At the PET-MAD-S 1.6 (machine-learned potential) level, CHf2Sb (R-3m) shows a unit cell volume (hexagonal axes, Z = 3) of 207.4 Å³ and a volume per atom of 17.28 Å³.

According to r2SCAN+rVV10, the Ir-Ni-Cu-Al compound IrNiCuAl3 (Cmcm) has a volume of the unit cell (24 atoms) of 311.5 Å³ and a volume per atom of 12.98 Å³.